With HSE, we obtain for BaNd$_2$MnSeS$_4$ (space group I4/mcm, no. 140) (wavelength: 193) a refractive index at 193 nm on HSE06's bands of 2.27 and a birefringence at 193 nm on HSE06's bands of 0.091.